Simulation summary

| Crystal | Space group | Case | Functional | Result |
|---|---|---|---|---|
| SnSi3 | Fmm2 | +1% biaxial strain in the (001) plane | r2SCAN meta-GGA | energy relative to the unstrained cell 2.048 meV/atom; mean in-plane stress, positive in tension 1.319 GPa |
| Bi2Mg2Ca | P-3m1 | +3% uniaxial strain along [0001], other dimensions held | PET-MAD-S 1.6 (machine-learned potential) | energy relative to the unstrained cell 5.154 meV/atom; uniaxial stress, positive in tension 1.776 GPa |
| AgNa3S2 | Ibam | +1% biaxial strain in the (001) plane | SevenNet-l3i5 (machine-learned potential) | energy relative to the unstrained cell 0.665 meV/atom; mean in-plane stress, positive in tension 0.448 GPa |
| wurtzite ZnO | - | +2.4% biaxial strain in the (0001) plane | PET-MAD-S 1.6 (machine-learned potential) | energy relative to the unstrained cell 9.157 meV/atom; mean in-plane stress, positive in tension 5.068 GPa |
| rock-salt PbSe | Fm-3m | +2.25% biaxial strain in the (001) plane, other dimensions held | PET-OMAD-S (machine-learned potential) | energy relative to the unstrained cell 10.97 meV/atom; mean in-plane stress, positive in tension 2.584 GPa |
| Cd2HgS2Se | P3m1 | -2.4% biaxial strain in the (0001) plane, other dimensions held | DFT (PBEsol) | energy relative to the unstrained cell 13.68 meV/atom; mean in-plane stress, positive in tension -3.499 GPa |
| TiZrLaKO6 | I-4 | -1.5% biaxial strain in the (001) plane | DFT (PBEsol) | energy relative to the unstrained cell 5.930 meV/atom; mean in-plane stress, positive in tension -4.835 GPa |
| GeSi2O6 | C222 | +0.5% uniaxial strain along [001] | DFT (PBE) | energy relative to the unstrained cell 0.079 meV/atom; uniaxial stress, positive in tension 0.383 GPa |